Calculated properties

- PtTi in P2₁/m: r2SCAN ρλ product along the least favorable axis 18.6 ×10⁻¹⁶ Ω m²
- Sn₄GaIn₄ in P2/m, 119Sn Mössbauer spectrum: r2SCAN average isomer shift relative to CaSnO₃ or SnO₂ 2.53 mm/s
- AuSc₄SiC₂ in P-6m2: r2SCAN average Bader charge of Sc 1.67 e, average Bader charge of Au -1.02 e, average Bader charge of Si -1.29 e, average Bader charge of C -2.19 e
- Co₃Ni₂Pt in P4/mmm: PET-OMat-S (machine-learned potential) formation energy 0.01 eV/atom